We ran r²SCAN with spin–orbit coupling on conduction-band electrons in In₂Se₂S in C2/m and found that its Seebeck coefficient (1e+18 cm⁻³ doping, 900 K) is -544 uV/K, its Seebeck coefficient (1e+19 cm⁻³ doping, 900 K) is -356 uV/K, its Seebeck coefficient (1e+20 cm⁻³ doping, 900 K) is -214 uV/K and its Seebeck coefficient (1e+21 cm⁻³ doping, 900 K) is -104 uV/K. We ran PBEsol with spin–orbit coupling on ThNi₂H₂ in P6/mmm and found that its ħω_p is 5.1 eV, its Fermi velocity v_F (rms) is 0.49 ×10⁶ m/s, its N_↑(E_F) + N_↓(E_F) is 0.45 per eV per atom, its dimensionless electron–phonon coupling (EPC) strength λ is 0.46, its transport electron-phonon coupling constant is 0.45 and its phonon energy at which the cumulative transport electron-phonon coupling reaches half its total is 12 meV. We ran r2SCAN on Nb₆RhPt₅ in Immm and found that its spectral width of the indefinite-permittivity range is 0.00 eV and its average imaginary part of the interband relative permittivity (800–2500 nm) is 28. We ran r²SCAN with spin–orbit coupling on conduction-band electrons in RbC₂N₇O₆ in P1̄ (remark: The electrons are so heavy that they may hop rather than move in bands, which the calculation assumes) and found that its Seebeck coefficient (1e+18 cm⁻³ doping, 900 K) is -810 uV/K, its Seebeck coefficient (1e+19 cm⁻³ doping, 900 K) is -611 uV/K, its Seebeck coefficient (1e+20 cm⁻³ doping, 900 K) is -413 uV/K and its Seebeck coefficient (1e+21 cm⁻³ doping, 900 K) is -215 uV/K. When the Hg₀.₅₆₂₅Zn₀.₄₃₇₅S₀.₉₃₇₅Se₀.₀₆₂₅/Hg₀.₄₃₇₅Zn₀.₅₆₂₅S heterojunction, coherently strained to (110)-oriented ZnSe is calculated with HSE06 with spin–orbit coupling, the conduction band lineup (Hg₀.₄₃₇₅Zn₀.₅₆₂₅S measured from Hg₀.₅₆₂₅Zn₀.₄₃₇₅S₀.₉₃₇₅Se₀.₀₆₂₅) is 0.182 eV, the valence band lineup (Hg₀.₅₆₂₅Zn₀.₄₃₇₅S₀.₉₃₇₅Se₀.₀₆₂₅ measured from Hg₀.₄₃₇₅Zn₀.₅₆₂₅S) is 0.146 eV, the theoretical E_g(Hg₀.₅₆₂₅Zn₀.₄₃₇₅S₀.₉₃₇₅Se₀.₀₆₂₅) is 1.370 eV and the theoretical E_g(Hg₀.₄₃₇₅Zn₀.₅₆₂₅S) is 1.699 eV. When Y5B in R-3m is calculated with HSE06 (remark: without LO-TO splitting), the highest phonon wavenumber at q = 0 (without LO–TO splitting) is 445 cm-1. When IrAsTe in P2₁3 is calculated with r2SCAN, the electron Fröhlich coupling constant is 0.278, the electron polaron stabilization energy is 7.6 meV, the effective mass of the electron polaron is 1.0 mₑ, the Frohlich coupling strength for holes is 0.165, the binding energy of the hole polaron is 4.5 meV and the hole polaron effective mass is 0.34 mₑ. When SrZnGe in P6₃/mmc is calculated with r2SCAN, the reflection dip wavelength λ_dip is 410 nm and the reflectance at the local minimum of the reflection spectrum is 34 %.